{"compound": "CsHg2InBr8", "space_group": "P-1", "method": "r2SCAN+rVV10", "mean Cs Bader volume [Å³]": 39.2, "mean Hg Bader volume [Å³]": 24.6, "mean In Bader volume [Å³]": 15.3, "mean Br Bader volume [Å³]": 35.9}
{"compound": "In₃MnBr₅", "space_group": "I4/mcm, #140", "method": "r2SCAN+U+rVV10", "average Mn Bader charge [e]": 1.30, "average In Bader charge [e]": 0.74, "average Br Bader charge [e]": -0.70}
{"compound": "ZnCaBaTe₃", "space_group": "Cmcm, #63", "system": "holes in the valence band", "method": "HSE06 + spin-orbit coupling", "peak thermoelectric power factor per relaxation time at room temperature [×10¹⁰ W/(m K² s)]": 4.9, "peak thermoelectric power factor per relaxation time at 600 K [×10¹⁰ W/(m K² s)]": 14, "peak thermoelectric power factor per relaxation time at 900 K [×10¹⁰ W/(m K² s)]": 24}
{"compound": "Zr₂Si", "space_group": "I4/mcm, #140", "system": "Ti substituting for Zr (Ti_{Zr}), 1 in 16", "method": "rVV10", "electronic density of states near the Fermi level (within about 0.4 eV) [states/eV per atom]": 0.624}
{"compound": "Au₃Ni₂Ti₃", "space_group": "P6̄2m, #189", "method": "r2SCAN meta-GGA", "modulus of elasticity in shear [GPa]": 61.3, "Young's modulus [GPa]": 164, "Poisson ratio": 0.34, "D_calc [g/cm3]": 11.6, "bulk modulus [GPa]": 164, "universal anisotropy index A^U": 0.12}
{"compound": "Al₄RhEuSi₂", "space_group": "P4/mmm, #123", "method": "r2SCAN meta-GGA", "Eu 5d PDOS at E_F (states/eV/Eu atom)": 0.22, "Eu 4f PDOS at E_F (states/eV/Eu atom)": 0.37, "Rh 4d PDOS at E_F (states/eV/Rh atom)": 0.12, "Al 3p PDOS at E_F (states/eV/Al atom)": 0.21, "Si 3p PDOS at E_F (states/eV/Si atom)": 0.17}
{"compound": "LiAc2BiO6", "space_group": "P21/c", "method": "r2SCAN meta-GGA", "electron effective mass m_e* along the b direction [mₑ]": 0.67, "effective mass of electrons at an angle of 16° to the crystallographic c axis [mₑ]": 0.87, "m_e* at 16° from the (100) plane normal [mₑ]": 0.96}
{"compound": "BiMgBaF", "space_group": "P4/nmm, #129", "system": "(101)-oriented surface, outermost layer Ba, subsurface MgF", "method": "r2SCAN+rVV10", "energy of filled surface states above the top of the valence band [eV]": 0.19, "mean of the two principal surface stresses (tension positive) [N/m]": 0.1}
{"compound": "FrRaBi", "space_group": "Pnma", "method": "r2SCAN+rVV10", "mean atomic volume [Å^3/atom]": 52.8}
{"compound": "La₆P₂Se₃S", "space_group": "C2/m, #12", "method": "r2SCAN+rVV10", "λ at the reflectance dip [nm]": 650, "reflectance at the dip minimum [%]": 7}
{"compound": "PbOHAt", "space_group": "Pnma, #62", "method": "r2SCAN meta-GGA", "ΔE_hull [meV per atom]": 0.0, "D_calc [g/cm3]": 7.75, "formation energy E_f calculated with spin–orbit coupling (SOC) [eV per atom]": -0.859}
{"compound": "GaCu₆", "space_group": "R3̄, #148", "method": "r2SCAN meta-GGA", "real part of the dielectric constant at a wavelength of 633 nm": -14, "imaginary part of the dielectric constant at a wavelength of 633 nm": 6.3}
{"compound": "Rh₃W", "space_group": "P6₃/mmc, #194", "method": "DFT (PBEsol)", "lowest zone-center optical phonon frequency (negative if imaginary) [cm⁻¹]": 110.9}
{"compound": "Eu₂GeO₇C", "space_group": "P1̄, #2", "method": "r2SCAN meta-GGA", "Ge-site V_zz [×10²¹ V/m²]": 5.83, "η of the EFG at Ge": 0.40, "magnitude of the Ge quadrupole coupling constant [MHz]": 27.6, "highest Ge NQR frequency [MHz]": 4.55, "C-site V_zz [×10²¹ V/m²]": 3.02, "η of the EFG at C": 0.11}
{"compound": "TlRbS₂", "space_group": "I4/mcm, #140", "method": "r2SCAN+rVV10", "Rb-site V_zz [×10²¹ V/m²]": 4.10, "η of the EFG at Rb": 0.00, "magnitude of the Rb quadrupole coupling constant [MHz]": 13.2, "highest Rb NQR frequency [MHz]": 6.62, "Tl-site V_zz [×10²¹ V/m²]": -13.0, "η of the EFG at Tl": 0.00}
{"compound": "Ti3SiO", "space_group": "Cmcm", "method": "r2SCAN with the coupling to phonons", "Sommerfeld coefficient γ (r2SCAN, SOC-corrected where applicable) [mJ/(mol K²)]": 5.29}
{"compound": "monoclinic CrSrO₄", "method": "r2SCAN meta-GGA", "modulus of elasticity in shear [GPa]": 28.7, "Young's modulus [GPa]": 74.4, "Poisson ratio": 0.30, "D_calc [g/cm3]": 3.94, "bulk modulus [GPa]": 60.6, "universal anisotropy index A^U": 1.1, "experiment": "density 3.89 g/cm³ (288 to 298 K)"}
{"compound": "Rb2CuV2O4(PO4)2", "space_group": "P21/c", "system": "at 300 K", "method": "r2SCAN meta-GGA", "frequency at 90% cumulative lattice thermal conductivity for 100 nm grains [cm⁻¹]": 377}
{"compound": "Zn₂Ni₅V", "space_group": "I4/mmm, #139", "method": "r2SCAN meta-GGA", "bare plasma frequency ω_pl [eV]": 2.90, "Fermi-surface rms average of v_F [×10⁵ m/s]": 2.81, "product of electrical resistivity ρ and carrier mean free path λ [×10⁻¹⁶ Ω m²]": 18.1, "minimum plasma frequency [eV]": 2.69, "maximum plasma frequency [eV]": 3.00, "product of bulk resistivity and mean free path (ρ_0λ) along the optimal axis [×10⁻¹⁶ Ω m²]": 16.2}
{"compound": "Fm-3m Al(110) on P2/c GdTaO4(001), fit 2", "method": "r2SCAN+rVV10", "smallest cross-interface atomic separation [Å]": 1.83, "interface dipole potential [eV]": 0.484}
{"compound": "Mo3CrRh11Pt", "space_group": "Amm2", "method": "DFT (PBEsol)", "D_calc [g/cm3]": 12.61, "energy above the convex hull of competing phases [meV per atom]": 14, "total DOS at the Fermi energy [per eV per atom]": 0.89}
{"compound": "C10H15ClN4O2S", "space_group": "P-1", "method": "r2SCAN+rVV10 shifted to the HSE06 gap", "direct absorption onset at α = 1 μm⁻¹ [eV]": 2.78, "calculated onset energy in excess of the band gap E_g [eV]": 0.05, "direct absorption onset at α = 10 μm⁻¹ [eV]": 3.13, "direct absorption coefficient at 589 nm [per μm]": 0.00, "ideal solar cell efficiency η (thickness L = 0.5 μm, direct absorption) [%]": 7.1}
{"compound": "InSnNb2S4", "space_group": "R-3m", "method": "r2SCAN+rVV10", "D_calc [g/cm3]": 5.49, "energy above the convex hull of competing phases [meV per atom]": 39, "cohesive energy of the solid [eV per atom]": 4.99, "total DOS at the Fermi energy [per eV per atom]": 0.38}
{"compound": "Rh₃YP₂", "space_group": "C2/m, #12", "method": "r2SCAN meta-GGA", "ρλ product along the least favorable axis [×10⁻¹⁶ Ω m²]": 99.4}
{"compound": "CdKRbO₂", "space_group": "I4mm, #107", "method": "r2SCANh", "calculated smallest direct gap [eV]": 2.765, "50th-percentile optical transition energy [eV]": 7.104}
{"compound": "Pt₃Co₂Fe₃", "space_group": "Immm, #71", "method": "r2SCAN meta-GGA", "mean atomic volume [Å^3/atom]": 13.1}
{"compound": "Ni₃Fe", "space_group": "Imm2, #44", "method": "r2SCAN meta-GGA", "C11 [GPa]": 294, "C12 [GPa]": 125, "C13 [GPa]": 188, "C22 [GPa]": 370, "C23 [GPa]": 123, "C33 [GPa]": 324}
{"compound": "a-SiO₂ with a Zr₃V overlayer", "method": "r2SCAN with HSE06 band edges", "remark": "a learned potential made the glass; doubtful", "Schottky barrier height for holes [eV]": 5.629}
{"compound": "Cd₂AsCl₂", "space_group": "P2₁/c, #14", "system": "As vacancy (V_{As})", "method": "r2SCAN+rVV10 with HSE06 band edges", "(-1/-3) CTL above the VBM [eV]": 1.86, "(-1/-3) CTL below the CBM [eV]": 0.05}
{"compound": "Si₀.₁₅₆₂₅Ge₀.₈₄₃₇₅/Si₀.₉₀₆₂₅Sn₀.₀₉₃₇₅ heterostructure, (001) orientation, at the in-plane lattice constant of Ge", "method": "HSE06 + spin-orbit coupling", "CBM of Si₀.₉₀₆₂₅Sn₀.₀₉₃₇₅ relative to Si₀.₁₅₆₂₅Ge₀.₈₄₃₇₅ [eV]": -0.608, "calculated bandgap of Si₀.₁₅₆₂₅Ge₀.₈₄₃₇₅ [eV]": 0.844}
{"compound": "Np₂ScK₃Te₆", "space_group": "C2/m, #12", "method": "r2SCAN+rVV10", "Sc-site V_zz [×10²¹ V/m²]": -0.33, "η of the EFG at Sc": 0.65, "magnitude of the Sc quadrupole coupling constant [MHz]": 1.75, "highest Sc NQR frequency [MHz]": 0.358}
{"compound": "Ga₃RhCo₂Hf₃", "space_group": "P6̄2m, #189", "method": "r2SCAN meta-GGA", "magnetic moment [μB per atom]": 0.00}